DFT results

Task: estimate the r2SCAN+rVV10 result for C20H14F4O4 (P-1).
Answer: ΔE(VB1–VB2) 0.05 eV

Task: estimate the r²SCAN result for rubidium lithium cerium oxide (Rb2Li2CeO4) (C2/m).
Answer: ΔE(VB1–VB2) 0.09 eV